First-principles data

Q: What does r2SCAN+D3 give for amorphous As28S72 (remark: a learned potential made the glass)?
A: The energy of formation (E_form) is -0.020 eV atom⁻¹.